Computed values

Crystal	Space group	Method	Remark	Result
HfO2(001) (Pbca) on a Zr3GeO8(001) (I-42m) substrate	-	r²SCAN+rVV10	-	work of separation (WoS) 3.39 J/m²; minimum distance across the interface d_min 2.07 angstrom; potential step due to the interface dipole 0.436 eV
Ca2TaVO6	P21/m	r²SCAN+U	-	crystallographic density Dx 5.79 g/cc; E_hull (compound itself excluded from the hull) 14 meV per atom
CsIn4Cl5	I4/m	rev-vdW-DF2	doubtful: it includes the strain energy of another functional's geometry	formation energy from the elements -1.17 eV/atom
Au7Zn2Al	P3m1	DFT (r2SCAN)	-	interband ε2 averaged over 800–2500 nm 43